DFT results

Task: estimate the PBEsol result for tungsten in Im-3m.
Answer: crystal density 19.45 g/cc, average nearest-neighbour interatomic distance 2.732 Å, unit cell dimension a 3.154 Å and average bond length from W to its 8 closest atoms 2.732 Å
In experiments on it, the density is 19.3 g/cm³ (cubic) and a = 3.16 Å (bcc, pyrolytic deposit).

Q: What does PBE give for F6FeK2 in Fm-3m?
A: The crystal density is 2.84 g/cc, the decomposition energy ΔEd (compound minus competing phases) is -35 meV atom⁻¹, the energy of cohesion is 3.97 eV/atom and the total density of states (TDOS) at EF is 1.16 per eV per atom.

Task: estimate the r2SCAN result for elpasolite Cs2NaBiF6 in Fm-3m.
Answer: crystal density 5.29 g/cc, decomposition energy ΔEd (compound minus competing phases) -18 meV atom⁻¹ and energy of cohesion 3.86 eV/atom

Task: estimate the r2SCAN result for Au3BiLiPb3 in P63mc.
Answer: crystal density 11.55 g/cc, energy of cohesion 2.98 eV/atom and total density of states (TDOS) at EF 0.38 per eV per atom

Task: estimate the r2SCAN result for tribarium tungstate in P-1.
Answer: crystal density 6.89 g/cc and energy of cohesion 6.03 eV/atom

Task: estimate the r2SCAN result for Al2CoLu in Cmcm.
Answer: crystal density 7.16 g/cc, decomposition energy ΔEd (compound minus competing phases) 10 meV atom⁻¹, energy of cohesion 4.56 eV/atom and total density of states (TDOS) at EF 0.67 per eV per atom

Task: estimate the r2SCAN result for Fe2GeMn2 in I4/mmm.
Answer: crystal density 7.60 g/cc, decomposition energy ΔEd (compound minus competing phases) 130 meV atom⁻¹, energy of cohesion 3.92 eV/atom and total density of states (TDOS) at EF 0.41 per eV per atom

Task: estimate the r²SCAN+rVV10 result for 1T-iridium ditelluride.
Answer: crystal density 10.17 g/cc, decomposition energy ΔEd (compound minus competing phases) 37 meV atom⁻¹, energy of cohesion 4.51 eV/atom and total density of states (TDOS) at EF 0.57 per eV per atom
When it is measured, the density is 10.3 g/cm³ (X-ray density).

Q: What does optB86b-vdW give for ReS6SbTa2 in C2/m?
A: The crystal density is 7.14 g/cc, the decomposition energy ΔEd (compound minus competing phases) is 13 meV atom⁻¹ and the total density of states (TDOS) at EF is 0.02 per eV per atom.

Q: What does PBEsol give for Be2ScSi4Ti3 in Cm?
A: The crystal density is 3.88 g/cc and the total density of states (TDOS) at EF is 0.39 per eV per atom.

Q: What does r2SCAN give for TmPd6Sb in Fm-3m?
A: The crystal density is 11.78 g/cc, the decomposition energy ΔEd (compound minus competing phases) is 26 meV atom⁻¹ and the total density of states (TDOS) at EF is 0.30 per eV per atom.

Q: What does r2SCAN give for BaCoN in Pnma?
A: The crystal density is 5.73 g/cc, the decomposition energy ΔEd (compound minus competing phases) is -70 meV atom⁻¹, the energy of cohesion is 4.40 eV/atom and the total density of states (TDOS) at EF is 0.04 per eV per atom.

Task: estimate the r2SCAN result for Li4Al5O8 in R3m.
Answer: crystal density 3.22 g/cc, decomposition energy ΔEd (compound minus competing phases) 70 meV atom⁻¹, energy of cohesion 5.49 eV/atom and total density of states (TDOS) at EF 0.05 per eV per atom

Q: What does r²SCAN+rVV10 give for NiPtS2 in Pmmm?
A: The crystal density is 7.80 g/cc and the energy of cohesion is 4.77 eV/atom.

Task: estimate the r2SCAN result for YAsTe in Pnma.
Answer: crystal density 6.34 g/cc, decomposition energy ΔEd (compound minus competing phases) -13 meV atom⁻¹ and energy of cohesion 4.45 eV/atom

Q: What does r2SCAN give for sodium alanate in Cmc21 (spin-restricted)?
A: The crystal density is 1.46 g/cc and the energy of cohesion is 2.52 eV/atom.
When NaAlH4 (phase not stated) is measured, the density is 1.28 g/cm³ (experimental density, tetragonal).